First-principles data

Crystal, Symmetry, Case, Theory, Remark, Result
Mn5GeBr12, "C2/m, #12", -, r2SCAN+U+rVV10, -, energy above hull 3 meV/atom; density 4.41 g/cm³
Sb2TeSe2, Pnma, -, r2SCAN+rVV10, -, "electrons per atom (filled shells, Sb 5s) 1.9; band centre from the valence band top (filled shells, Sb 5s) -9.01 eV; electrons per atom (filled shells, Sb 5p) 2.6; electrons per atom (filled shells, Te 5s) 1.9; band centre from the valence band top (filled shells, Te 5s) -10.94 eV; electrons per atom (filled shells, Te 5p) 4.2"
Nb2TiUO10, "Fddd, #70", -, r2SCAN meta-GGA, -, electron mass (along a) 25 m_e
Ti4Tl2O9, "C2/m, #12", -, r2SCAN meta-GGA, -, electron density of states mass 5.3 m_e; effective density of conduction states at 300 K 3.1e+20 per cm³; distance to the next conduction band 0.06 eV; hole mass 4.1 m_e; hole density of states mass 5.7 m_e; effective density of valence states at 300 K 3.4e+20 per cm³
Bi2O6S, "C2/c, #15", "O self-interstitial, under the most favorable growth conditions for the defect", r2SCAN with HSE06 band edges, -, formation energy with Fermi level at valence band top (charge +1) 1.93 eV; formation energy with Fermi level at valence band top (charge 0) 2.51 eV; formation energy with Fermi level at valence band top (charge -1) 4.44 eV; formation energy with Fermi level at valence band top (charge -2) 6.06 eV
PtRh, "I41/amd, #141", -, HISS, -, theoretical band gap 0.00 eV
Na3Ce3TiS8, R-3m, -, r2SCAN meta-GGA, -, "electrons per atom (filled shells, Ce 5d) 1.7; electrons per atom (filled shells, Ti 3d) 2.4; band centre from the Fermi level (filled shells, Ti 3d) -3.74 eV; electrons per atom (filled shells, S 3p) 4.8"
LiTlCdSe3, Cm, -, r2SCAN+rVV10 shifted to the HSE06 gap, -, theoretical onset above band gap 0.05 eV; onset of direct absorption at 10 per μm 2.32 eV; direct absorption at 589 nm 7.2 per μm; efficiency of an ideal solar cell 0.5 μm thick by direct absorption 31.0 %
MnCaF6, "R-3, #148", +1.5% biaxial (0001) strain at constant perpendicular cell length, r2SCAN meta-GGA, doubtful: it relaxed to a cell whose proportions differ from the given one's by over 8%, lowest optical phonon at the zone centre (negative if imaginary) 96.87 cm⁻¹
C6H8O4Zn, "P-1, #2", -, HSE06 hybrid DFT, -, theoretical least direct gap 6.92 eV; theoretical band gap with spin-orbit coupling 6.92 eV
Ga2Pt3Y, "P6/mmm, #191", -, r2SCAN meta-GGA, -, states at the Fermi level 0.29 per eV per atom
"AlInP2(001) [P-4m2] [zincblende (100)]/ZnSnAs2(100) [I-42d] stack, coincidence cell 4", -, -, r2SCAN+rVV10, -, shortest distance across 2.35 Å
ZnNb4SiC2, "P-6m2, #187", -, DFT-LDA, -, volume 13.9 Å³ per atom
ordered Mg0.6Zn0.4O, "R-3m, #166", -, GW (G0W0@r2SCAN), -, theoretical band gap 5.30 eV
Rb2HfP2O8, "P-3, #147", -, r2SCAN meta-GGA, -, energy of formation -2.84 eV per atom
SnCu5Th, "Pnma, #62", -, r2SCAN meta-GGA, -, plasma frequency 2.11 eV; rms Fermi velocity 3.04 ×10⁵ m/s; resistivity times mean free path 36.6 ×10⁻¹⁶ Ω m²; lowest plasma frequency 1.55 eV; highest plasma frequency 2.41 eV; resistivity times mean free path along best axis 29.8 ×10⁻¹⁶ Ω m²
Ca2SrNAs, "P4/mmm, #123", at the lattice parameters of SrCa2NSb, DD-r2SCANH, -, theoretical smallest direct gap 1.317 eV
In/InAs(100) interface, -, -, r2SCAN with HSE06 band edges, this method failed a lab check: a barrier's change between two contacts on one III–V crystal; this method failed a lab check: a barrier's change between two nitrides or other such compounds on Si or Ge, electron barrier -0.28 eV; hole barrier 0.53 eV
glassy (Al2O3)0.298(Y2O3)0.202(SiO2)0.387(B2O3)0.113, -, -, r2SCAN meta-GGA, a learned potential made the glass, static dielectric constant 9.10
Ti3Al5, P4/mmm, -, r2SCAN meta-GGA, -, plasma frequency 2.76 eV; rms Fermi velocity 2.73 ×10⁵ m/s; resistivity times mean free path 19.6 ×10⁻¹⁶ Ω m²; lowest plasma frequency 2.28 eV; highest plasma frequency 2.97 eV; resistivity times mean free path along best axis 17.3 ×10⁻¹⁶ Ω m²
Ba2ZrSnO6, Fm-3m, -, r2SCAN meta-GGA, -, gap slope with pressure 75.8 meV/GPa; theoretical gap slope with log volume -12.3 eV; theoretical least direct gap slope with log volume -12.3 eV; hydrostatic bulk modulus 162 GPa
HfYB4, "P6/mmm, #191", -, r2SCAN meta-GGA, -, interband ε2 (0.5 eV) 17; interband ε2 (0.75 eV) 5.8; interband ε2 (1 eV) 2.0; interband ε2 (1.25 eV) 2.3; interband ε2 (1.5 eV) 4.0; interband ε2 (2 eV) 9.0
Au5La4Sr, "P4/mmm, #123", -, r2SCAN meta-GGA, -, states at Fermi level with spin-orbit coupling 0.70 per eV per atom
ZnIrFeTa, "F-43m, #216", -, DFT-LDA, -, lowest optical phonon at the zone centre (negative if imaginary) 174.4 cm⁻¹